DFT results

With PBEsol+DMFT, we obtain for a (10-10)-oriented surface of trigonal Rh5Co (No. 164) (4.6 Å thick) a largest lasting moment of a d shell in the paramagnet of 1.301 μB, a largest instantaneous moment of a d shell of 1.833 μB and a mass enhancement of the quasiparticles of 1.960.